First-principles data

1. Ca2Sn3 (space group Cmce, #64): r2SCAN Ca 3d contribution to N(E_F) in states per eV per Ca atom 0.33, Sn 5s contribution to N(E_F) in states per eV per Sn atom 0.055, Sn 5p contribution to N(E_F) in states per eV per Sn atom 0.42
2. Zr6CoS2 (space group Pnnm): r2SCAN Zr 4d contribution to N(E_F) in states per eV per Zr atom 0.89, Co 3d contribution to N(E_F) in states per eV per Co atom 0.84, S 3p contribution to N(E_F) in states per eV per S atom 0.086
3. Sc5Ru4Pd (space group P4/mmm, #123): r2SCAN Sc 3d contribution to N(E_F) in states per eV per Sc atom 0.41, Ru 4d contribution to N(E_F) in states per eV per Ru atom 0.40, Pd 4d contribution to N(E_F) in states per eV per Pd atom 0.090
4. SmRu3B2 (space group P6/mmm): r2SCAN Sm 5d contribution to N(E_F) in states per eV per Sm atom 0.17, Ru 4d contribution to N(E_F) in states per eV per Ru atom 1.00, B 2p contribution to N(E_F) in states per eV per B atom 0.13
5. Mg2AgAu4Al (space group R-3m, #166): r2SCAN Ag 4d contribution to N(E_F) in states per eV per Ag atom 0.039, Au 5d contribution to N(E_F) in states per eV per Au atom 0.058, Al 3p contribution to N(E_F) in states per eV per Al atom 0.37
6. SrLaIn2 (space group Pmmm, #47): r2SCAN Sr 4d contribution to N(E_F) in states per eV per Sr atom 0.25, La 5d contribution to N(E_F) in states per eV per La atom 0.64, La 4f contribution to N(E_F) in states per eV per La atom 0.075, In 5s contribution to N(E_F) in states per eV per In atom 0.034, In 5p contribution to N(E_F) in states per eV per In atom 0.38
7. Ta2Pt9Ag (space group P4/mmm): r2SCAN Ta 5d contribution to N(E_F) in states per eV per Ta atom 0.24, Pt 5d contribution to N(E_F) in states per eV per Pt atom 0.41, Ag 4d contribution to N(E_F) in states per eV per Ag atom 0.20
8. CaScMg6 (space group P4/mmm): r2SCAN Ca 3d contribution to N(E_F) in states per eV per Ca atom 0.97, Sc 3d contribution to N(E_F) in states per eV per Sc atom 2.01
9. Ba2Pt4GaSn3 (space group P-4m2, #115): r2SCAN Ba 5d contribution to N(E_F) in states per eV per Ba atom 0.62, Pt 5d contribution to N(E_F) in states per eV per Pt atom 0.32, Ga 4s contribution to N(E_F) in states per eV per Ga atom 0.047, Ga 4p contribution to N(E_F) in states per eV per Ga atom 0.74, Sn 5s contribution to N(E_F) in states per eV per Sn atom 0.059, Sn 5p contribution to N(E_F) in states per eV per Sn atom 0.64
10. SrLaSn (space group P63/mmc, #194): r2SCAN Sr 4d contribution to N(E_F) in states per eV per Sr atom 0.67, La 5d contribution to N(E_F) in states per eV per La atom 1.13, La 4f contribution to N(E_F) in states per eV per La atom 0.12, Sn 5s contribution to N(E_F) in states per eV per Sn atom 0.021, Sn 5p contribution to N(E_F) in states per eV per Sn atom 0.17
11. HoMn4Al8 (space group I4/mmm, #139): r2SCAN Ho 5d contribution to N(E_F) in states per eV per Ho atom 0.28, Mn 3d contribution to N(E_F) in states per eV per Mn atom 0.51, Al 3p contribution to N(E_F) in states per eV per Al atom 0.12
12. Eu4Cd2TlPb (space group P4/mmm, #123): r2SCAN Eu 5d contribution to N(E_F) in states per eV per Eu atom 0.34, Eu 4f contribution to N(E_F) in states per eV per Eu atom 0.40, Cd 4d contribution to N(E_F) in states per eV per Cd atom 0.005, Tl 6s contribution to N(E_F) in states per eV per Tl atom 0.031, Tl 6p contribution to N(E_F) in states per eV per Tl atom 0.75, Pb 6s contribution to N(E_F) in states per eV per Pb atom 0.031
13. CaLa12In3 (space group P4/mmm, #123): r2SCAN Ca 3d contribution to N(E_F) in states per eV per Ca atom 0.64, La 5d contribution to N(E_F) in states per eV per La atom 1.26, La 4f contribution to N(E_F) in states per eV per La atom 0.12, In 5s contribution to N(E_F) in states per eV per In atom 0.013, In 5p contribution to N(E_F) in states per eV per In atom 0.52
14. Sc3CSb (space group Cmcm, #63): r2SCAN Sc 3d contribution to N(E_F) in states per eV per Sc atom 0.91, C 2p contribution to N(E_F) in states per eV per C atom 0.071, Sb 5s contribution to N(E_F) in states per eV per Sb atom 0.008, Sb 5p contribution to N(E_F) in states per eV per Sb atom 0.19
15. LaAu6In2 (space group Immm, #71): r2SCAN La 5d contribution to N(E_F) in states per eV per La atom 0.59, La 4f contribution to N(E_F) in states per eV per La atom 0.077, Au 5d contribution to N(E_F) in states per eV per Au atom 0.060, In 5s contribution to N(E_F) in states per eV per In atom 0.074, In 5p contribution to N(E_F) in states per eV per In atom 0.44
16. Sc2Si (space group P4/nmm, #129): r2SCAN Sc 3d contribution to N(E_F) in states per eV per Sc atom 0.84, Si 3p contribution to N(E_F) in states per eV per Si atom 0.14
17. V5Cr6Al (space group Immm, #71): r2SCAN V 3d contribution to N(E_F) in states per eV per V atom 0.91, Cr 3d contribution to N(E_F) in states per eV per Cr atom 0.46, Al 3p contribution to N(E_F) in states per eV per Al atom 0.29
18. Y2RhZn (space group Amm2, #38): r2SCAN Y 4d contribution to N(E_F) in states per eV per Y atom 0.90, Rh 4d contribution to N(E_F) in states per eV per Rh atom 0.22, Zn 3d contribution to N(E_F) in states per eV per Zn atom 0.014
19. FePd9Al2 (space group P4/mmm, #123): r2SCAN Fe 3d contribution to N(E_F) in states per eV per Fe atom 0.46, Pd 4d contribution to N(E_F) in states per eV per Pd atom 0.68, Al 3p contribution to N(E_F) in states per eV per Al atom 0.13
20. Ba8Al3 (space group P-1, #2): r2SCAN Ba 5d contribution to N(E_F) in states per eV per Ba atom 0.37, Al 3p contribution to N(E_F) in states per eV per Al atom 0.34
21. TaWCr2 (space group Fm-3m, #225): r2SCAN Ta 5d contribution to N(E_F) in states per eV per Ta atom 0.18, W 5d contribution to N(E_F) in states per eV per W atom 0.23, Cr 3d contribution to N(E_F) in states per eV per Cr atom 0.77
22. Ca2Zn2Ge (space group C2/m, #12): r2SCAN Ca 3d contribution to N(E_F) in states per eV per Ca atom 0.44, Zn 3d contribution to N(E_F) in states per eV per Zn atom 0.006, Ge 4s contribution to N(E_F) in states per eV per Ge atom 0.015, Ge 4p contribution to N(E_F) in states per eV per Ge atom 0.27
23. LaRu2In2B (space group P4/mmm): r2SCAN La 5d contribution to N(E_F) in states per eV per La atom 0.41, La 4f contribution to N(E_F) in states per eV per La atom 0.062, Ru 4d contribution to N(E_F) in states per eV per Ru atom 0.44, In 5s contribution to N(E_F) in states per eV per In atom 0.027, In 5p contribution to N(E_F) in states per eV per In atom 0.16, B 2p contribution to N(E_F) in states per eV per B atom 0.053
24. Ca2Pt2P (space group C2/c, #15): r2SCAN Ca 3d contribution to N(E_F) in states per eV per Ca atom 0.27, Pt 5d contribution to N(E_F) in states per eV per Pt atom 0.30, P 3p contribution to N(E_F) in states per eV per P atom 0.50